First-principles data

According to GGA-PBEsol, Ca3La3Sn2 (space group Pmmm) has a unit-cell volume of 244.8 Å³, a number of formula units Z of 1 and a volume per atom of 30.60 Å³.
According to r²SCAN, B2 CuPd (space group Pm$\bar{3}$m) has a cell volume (2 atoms) of 26.46 Å³.
According to RPBE, V$_2$SiGe$_3$ (space group Amm2) has a conventional cell volume of 177.9 Å³, a number of formula units Z of 2 and a volume per atom of 14.83 Å³.
At the GGA-PBEsol level, Hg$_3$Zn$_3$S$_2$Se$_4$ (space group P3m1) shows a cell volume (12 atoms) of 293.9 Å³.
According to GGA-PBEsol, Pd3Cu (space group I4/mmm) has a volume of the conventional unit cell of 111.2 Å³, a number of atoms in the cell of 8 and a volume per atom of 13.90 Å³.
At the PET-OMAD-S (machine-learned potential) level, Y$_2$AgGe (space group Amm2) shows a conventional cell volume of 186.0 Å³, a number of formula units Z of 2 and a volume per atom of 23.25 Å³.
At the HSE level, Zn$_4$Sn$_3$SiP$_8$ (space group C2) shows a unit-cell volume of 697.1 Å³, a number of atoms in the cell of 32 and a volume per atom of 21.78 Å³.
According to r²SCAN, Nb4GeB4 (space group Immm) has a volume of the unit cell of 212.6 Å³ and a number of atoms in the cell of 18.
At the r2SCAN+D3 level, Sc$_5$Pb$_3$ (space group P6$_3$/mcm) shows a unit-cell volume of 380.5 Å³ and a number of atoms in the cell of 16.
According to rMS-RPBEl, Sr$_2$Mg$_3$Ga (space group R$\bar{3}$m) has a volume of the unit cell (hexagonal axes, Z = 3) of 536.8 Å³.
According to mBEEF, RbAlO$_2$ (space group I$\bar{4}$2d) has a unit cell volume of 251.1 Å³ and a number of atoms in the cell of 16.
At the DFT-LDA level, GeSi$_5$ (space group C2/m) shows a unit cell volume (24 atoms) of 482.7 Å³ and a volume per atom of 20.11 Å³.
At the GGA-PBEsol level, Ta$_3$W$_2$Mo (space group Cmmm) shows a unit cell volume (24 atoms) of 395.0 Å³.
According to GAM, HgZn$_2$S$_3$ (space group Cm) has a unit cell volume (Z = 2) of 276.4 Å³ and a volume per atom of 23.03 Å³.
At the r²SCAN level, Sc$_2$Mg$_2$Zr$_4$Nb$_2$Al$_9$ (space group P$\bar{6}$m2) shows a unit cell volume (19 atoms) of 349.0 Å³.
At the r²SCAN level, Ba3Si6N2O12 (space group P-3) shows a conventional cell volume of 317.7 Å³ and a number of atoms in the cell of 23.
At the r²SCAN level, α-Mn$_3$O$_4$ shows a volume of the unit cell (Z = 4) of 311.6 Å³.
At the r²SCAN level, HgAsP (space group C2) (remark: doubtful: it relaxed to a cell whose proportions differ from the given one's by over 8%) shows a unit cell volume (12 atoms) of 286.8 Å³.
According to SevenNet-l3i5 (machine-learned potential), Ti$_6$W$_5$Rh (space group Immm) has a conventional cell volume (24 atoms) of 379.2 Å³ and a volume per atom of 15.80 Å³.
According to GGA-PBEsol, Cd$_3$Zn$_3$S$_5$Se (space group P3m1) has a unit cell volume (12 atoms) of 269.6 Å³.
At the r²SCAN level, CaCu$_3$Ga$_2$ (space group P6/mmm) shows a cell volume V (Z = 1) of 95.52 Å³ and a volume per atom of 15.92 Å³.
At the EAM (force field) level, PdAuCu$_3$ (space group C2/c) shows a volume of the conventional unit cell of 271.4 Å³ and a number of atoms in the cell of 20.
At the PET-OMat-S (machine-learned potential) level, Sr$_2$GaAsN$_4$ (space group P4mm) shows a unit-cell volume of 116.5 Å³ and a number of formula units Z of 1.
According to HSE, Co$_2$Pt$_3$Ni$_3$ (space group Cm) has a conventional cell volume of 212.9 Å³ and a number of atoms in the cell of 16.
According to MS2, CdHg$_3$S$_3$Se (space group Amm2) has a unit-cell volume of 427.0 Å³, a number of formula units Z of 2 and a volume per atom of 26.69 Å³.
According to GGA-PBEsol, Fe$_6$Sn$_3$SiGe$_2$ (space group Immm) has a cell volume V (24 atoms) of 312.0 Å³ and a volume per atom of 13.00 Å³.
At the r²SCAN level, Mn$_{11}$Si$_5$ (space group Pm$\bar{3}$m) shows a cell volume V of 177.6 Å³ and a number of formula units Z of 1.
According to r2SCAN+rVV10, C2H6NO4RbS2 (space group P21/c) has a unit cell volume of 755.2 Å³ and a number of formula units Z of 4.
According to SevenNet-l3i5 (machine-learned potential), low-temperature orthorhombic La$_2$CuO$_4$ has a volume of the unit cell (28 atoms) of 390.9 Å³.
At the SCAN+rVV10 level, ZrZnAg (space group P4/nmm) shows a volume of the conventional unit cell of 106.6 Å³ and a number of atoms in the cell of 6.
According to GGA-PBE, Ta$_2$NbC$_3$ (space group Immm) has a unit cell volume (Z = 2) of 134.9 Å³.
At the DFT-LDA level, Ag$_3$In (space group P$\bar{3}$m1) shows a unit cell volume (4 atoms) of 70.86 Å³.